Formula  Functional  Remark  Result
ScRh–N-terminated diamond(100) interface  r²SCAN with HSE06 band edges  this method failed its lab check  φBn 3.33 eV; φBp 1.97 eV
C2/c Cu6Sn5(001) on P-43m Cu3VS4(110)  r²SCAN+rVV10 with HSE06 band edges  this method failed a lab check: a barrier's change between two metals on one substrate  φBn 0.59 eV; φBp 1.41 eV
Ti–AlGaAs2(110) interface  r²SCAN with HSE06 band edges  this method failed a lab check: a barrier's change between two contacts on one III–V crystal; this method failed a lab check: a barrier's change between two nitrides or other such compounds on Si or Ge  φBn 0.75 eV; φBp 0.99 eV
rock-salt NbN(100) on top of tetragonal AgYTe2(001)  r²SCAN+rVV10 with HSE06 band edges  this method failed a lab check: a barrier's change between two metals on one substrate  φBn 0.42 eV; φBp 1.02 eV
face-centered cubic Pt(110) on top of orthorhombic Ge2ON2(110)  r²SCAN+rVV10 with HSE06 band edges  this method failed a lab check: a barrier's change between two metals on one substrate  φBn 2.22 eV; φBp 2.24 eV
monoclinic NbAs2(10-1) on top of cubic CdSe(100)  r²SCAN+rVV10 with HSE06 band edges  this method failed a lab check: a barrier's change between two metals on one substrate  φBn 0.15 eV; φBp 1.24 eV
TiSi2(010) [Fddd] on top of orthorhombic Ag2SO4(111)  r²SCAN+rVV10 with HSE06 band edges  this method failed a lab check: a barrier's change between two metals on one substrate  φBn 0.56 eV; φBp 2.60 eV
tetragonal Nb5Te4(110) on top of orthorhombic InS(010)  r²SCAN+rVV10 with HSE06 band edges  this method failed a lab check: a barrier's change between two metals on one substrate  φBn 0.56 eV; φBp 1.33 eV
W(110) coating on Sr-terminated SrSnO3(010)  r²SCAN+rVV10 with HSE06 band edges  -  φBn -0.25 eV
Zr2Si–CdZnTe2(110) interface  r²SCAN with HSE06 band edges  this method failed its lab check  φBn 0.65 eV; φBp 0.83 eV
cubic LuS(100) on top of orthorhombic CaSnO3(001)  r²SCAN+rVV10 with HSE06 band edges  this method failed a lab check: a barrier's change between two metals on one substrate  φBn 0.0502 eV; φBp 4.16 eV
cubic LaSe(100) on top of HfO2(001) [Pbca]  r²SCAN+rVV10 with HSE06 band edges  this method failed a lab check: a barrier's change between two metals on one substrate  φBn 0.67 eV; φBp 5.34 eV